Calculated properties

P63/mmc NiAs(10-10) on P3121 Te(10-10); r2SCAN+rVV10 (remark: this method failed a lab check: work of separation); work of separation: 0.674 J/m²
AmAg3F8 (#12); r2SCAN; nearest neighbours (Am–F): 2.17 Å; nearest neighbours (Ag–F): 2.18 Å
Mo3MnCa3NaO16 (#81); HSE06; calculated band gap: 2.26 eV
ZnCaK2As2 (#72); r2SCAN+rVV10; field gradient Vzz (K): -1.95 ×10²¹ V/m²; field gradient's asymmetry (K): 0.36; quadrupole coupling size (K): 2.84 MHz; highest NQR line (K): 1.45 MHz; field gradient Vzz (Ca): 3.15 ×10²¹ V/m²; field gradient's asymmetry (Ca): 0.10